First-principles data

formula & space group & case & functional & result & experiment \\
\hline
In$_4$Sc$_2$O$_9$ & P$\bar{3}$c1 & temperature: 300 K & DFT-r2SCAN & κ$_{lat}$ (a axis) 10 W m⁻¹ K⁻¹; κ$_{ph}$ ∥ b 10 W m⁻¹ K⁻¹; c-axis lattice thermal conductivity 10 W m⁻¹ K⁻¹ & - \\
alpha-PbO2-type magnesium difluoride & - & temperature: 600 K & DFT-r2SCAN & lattice contribution to the thermal conductivity 6.8 W m⁻¹ K⁻¹; phonon thermal conductivity of the isotopically pure crystal 6.9 W m⁻¹ K⁻¹; lattice contribution to the thermal conductivity with 100 nm grains 6.0 W m⁻¹ K⁻¹; lattice thermal diffusivity (D$_{lat}$) 1.9 mm²/s; constant-volume heat capacity 3.66 MJ/(m³ K); heat-capacity-weighted mean anharmonic linewidth relative to frequency (%) 2.9 & - \\
SrNi$_2$As$_2$O$_8$ & R$\bar{3}$ & temperature: 300 K & r2SCAN+U & κ$_{lat}$ (a axis) 2.0 W m⁻¹ K⁻¹; κ$_{ph}$ ∥ b 2.0 W m⁻¹ K⁻¹; c-axis lattice thermal conductivity 1.2 W m⁻¹ K⁻¹ & - \\
Zn8Se7S & F-43m & at 600 K & DFT-r2SCAN & lattice contribution to the thermal conductivity 6.5 W m⁻¹ K⁻¹; phonon thermal conductivity of the isotopically pure crystal 6.6 W m⁻¹ K⁻¹; lattice contribution to the thermal conductivity with 100 nm grains 3.8 W m⁻¹ K⁻¹; lattice thermal diffusivity (D$_{lat}$) 3.6 mm²/s; constant-volume heat capacity 1.83 MJ/(m³ K); heat-capacity-weighted mean anharmonic linewidth relative to frequency (%) 3.2 & - \\
calcite-type zinc(II) carbonate & - & temperature: 600 K & DFT-r2SCAN & κ$_{lat}$ (a axis) 2.9 W m⁻¹ K⁻¹; κ$_{ph}$ ∥ b 2.9 W m⁻¹ K⁻¹; c-axis lattice thermal conductivity 2.8 W m⁻¹ K⁻¹ & - \\
MgSrBaAs$_2$ & Cmc2$_1$ & temperature: 300 K & r2SCAN+rVV10 & lattice contribution to the thermal conductivity 2.1 W m⁻¹ K⁻¹; phonon thermal conductivity of the isotopically pure crystal 2.1 W m⁻¹ K⁻¹; lattice contribution to the thermal conductivity with 100 nm grains 1.4 W m⁻¹ K⁻¹; lattice thermal diffusivity (D$_{lat}$) 1.6 mm²/s; constant-volume heat capacity 1.31 MJ/(m³ K); heat-capacity-weighted mean anharmonic linewidth relative to frequency (%) 1.7 & - \\
Hf2ZrPd4Sb4 & I-42m & at 300 K & DFT-r2SCAN & κ$_{lat}$ (a axis) 7.4 W m⁻¹ K⁻¹; κ$_{ph}$ ∥ b 7.4 W m⁻¹ K⁻¹; c-axis lattice thermal conductivity 6.7 W m⁻¹ K⁻¹ & - \\
Tb$_4$Na$_5$Si$_4$O$_{16}$F & I$\bar{4}$ & temperature: 300 K & DFT-r2SCAN & lattice contribution to the thermal conductivity 1.7 W m⁻¹ K⁻¹; phonon thermal conductivity of the isotopically pure crystal 1.7 W m⁻¹ K⁻¹; lattice contribution to the thermal conductivity with 100 nm grains 1.4 W m⁻¹ K⁻¹; lattice thermal diffusivity (D$_{lat}$) 0.66 mm²/s; constant-volume heat capacity 2.54 MJ/(m³ K) & - \\
In$_2$Se$_3$ (indium sesquiselenide) & C2/m & temperature: 300 K & r2SCAN+rVV10 & κ$_{lat}$ (a axis) 0.98 W m⁻¹ K⁻¹; κ$_{ph}$ ∥ b 0.71 W m⁻¹ K⁻¹; c-axis lattice thermal conductivity 0.88 W m⁻¹ K⁻¹ & In2Se3 (α): thermal conductivity 1.05 W/(m K) (300 K); In2Se3 (β, R-3m): thermal conductivity 60 W/(m K) (in the basal plane, 35 nm thick layer, micro-Raman with FEA) \\
MgNiCoF6 & P-31c & at 600 K & r2SCAN+U & lattice contribution to the thermal conductivity 4.0 W m⁻¹ K⁻¹; phonon thermal conductivity of the isotopically pure crystal 4.0 W m⁻¹ K⁻¹; lattice contribution to the thermal conductivity with 100 nm grains 3.4 W m⁻¹ K⁻¹; lattice thermal diffusivity (D$_{lat}$) 1.1 mm²/s; constant-volume heat capacity 3.60 MJ/(m³ K); heat-capacity-weighted mean anharmonic linewidth relative to frequency (%) 3.7 & - \\
LuCsS$_2$ & P6$_3$/mmc & temperature: 300 K & r2SCAN+rVV10 & lattice contribution to the thermal conductivity 4.4 W m⁻¹ K⁻¹; phonon thermal conductivity of the isotopically pure crystal 4.4 W m⁻¹ K⁻¹; lattice contribution to the thermal conductivity with 100 nm grains 3.0 W m⁻¹ K⁻¹; lattice thermal diffusivity (D$_{lat}$) 3.1 mm²/s; constant-volume heat capacity 1.43 MJ/(m³ K); heat-capacity-weighted mean anharmonic linewidth relative to frequency (%) 1.6 & - \\
ScSbO4 & Cmmm & at 300 K & DFT-r2SCAN & κ$_{lat}$ (a axis) 32 W m⁻¹ K⁻¹; κ$_{ph}$ ∥ b 20 W m⁻¹ K⁻¹; c-axis lattice thermal conductivity 52 W m⁻¹ K⁻¹ & - \\